Computed values

crystal, method, compression modulus [GPa]
orthorhombic perovskite sodium metaantimonate, r²SCAN, 150